| compound | space group | theory | result | expt. |
|---|---|---|---|---|
| Ca7Ge3N2 | No. 65 | r2SCAN meta-GGA | energy above hull 0.0 meV/atom; cohesive energy 3.84 eV/atom; states at Fermi level 0.16 per eV per atom; unenhanced Sommerfeld coefficient 4.4 mJ/(mol K²); density 3.28 g/cm³ | - |
| PdCu2Br8 | No. 12 | r2SCAN+rVV10 | energy above hull 104 meV/atom; cohesive energy 2.49 eV/atom; states at Fermi level 0.37 per eV per atom; unenhanced Sommerfeld coefficient 9.6 mJ/(mol K²); density 4.59 g/cm³ | - |
| K3Hg11 | Immm | r2SCAN meta-GGA | energy above hull 9 meV/atom; cohesive energy 0.78 eV/atom; states at Fermi level 0.32 per eV per atom; unenhanced Sommerfeld coefficient 10.4 mJ/(mol K²); density 9.36 g/cm³; formation energy with spin-orbit coupling -0.241 eV/atom | density = 10.13 g/cm³ (α-La3Al11 type, X-ray density from lattice parameters) |
| CuGaTiTe3 | P21/m | r2SCAN+rVV10 | energy above hull 127 meV/atom; cohesive energy 3.70 eV/atom; states at Fermi level 0.10 per eV per atom; unenhanced Sommerfeld coefficient 1.44 mJ/(mol K²); density 6.34 g/cm³; formation energy with spin-orbit coupling -0.423 eV/atom | - |
| La4N3F | No. 65 | r2SCAN meta-GGA | energy above hull 23 meV/atom; cohesive energy 5.81 eV/atom; states at Fermi level 0.34 per eV per atom; unenhanced Sommerfeld coefficient 6.40 mJ/(mol K²); density 7.00 g/cm³ | - |
| Y4SbAsTe2 | No. 10 | r2SCAN+rVV10 | energy above hull 18 meV/atom; cohesive energy 5.17 eV/atom; states at Fermi level 0.40 per eV per atom; unenhanced Sommerfeld coefficient 7.52 mJ/(mol K²); density 5.98 g/cm³; formation energy with spin-orbit coupling -1.635 eV/atom | - |
| NiHf2Si | No. 11 | r2SCAN meta-GGA | energy above hull 52 meV/atom; cohesive energy 6.22 eV/atom; states at Fermi level 0.62 per eV per atom; unenhanced Sommerfeld coefficient 5.88 mJ/(mol K²); density 10.95 g/cm³; formation energy with spin-orbit coupling -0.714 eV/atom | - |
| Rh2Mg2B | No. 65 | r2SCAN meta-GGA | energy above hull 0.0 meV/atom; cohesive energy 4.65 eV/atom; states at Fermi level 0.19 per eV per atom; unenhanced Sommerfeld coefficient 2.25 mJ/(mol K²); density 6.18 g/cm³ | - |
| Ga4Cu2YCa | No. 38 | r2SCAN meta-GGA | energy above hull 41 meV/atom; cohesive energy 3.66 eV/atom; states at Fermi level 0.25 per eV per atom; unenhanced Sommerfeld coefficient 4.72 mJ/(mol K²); density 6.26 g/cm³ | - |
| Nb3Ca2Ge4 | No. 14 | r2SCAN meta-GGA | energy above hull 65 meV/atom; cohesive energy 4.90 eV/atom; states at Fermi level 0.56 per eV per atom; unenhanced Sommerfeld coefficient 11.79 mJ/(mol K²); density 6.25 g/cm³ | - |
| Y2GeS | I41/amd | r2SCAN meta-GGA | energy above hull 0.0 meV/atom; cohesive energy 5.50 eV/atom; states at Fermi level 0.14 per eV per atom; unenhanced Sommerfeld coefficient 1.28 mJ/(mol K²); density 4.99 g/cm³ | - |
| TaMn3 | R-3m | r2SCAN meta-GGA | energy above hull 138 meV/atom; cohesive energy 4.34 eV/atom; states at Fermi level 0.86 per eV per atom; unenhanced Sommerfeld coefficient 8.08 mJ/(mol K²); density 10.3 g/cm³; formation energy with spin-orbit coupling 0.069 eV/atom | - |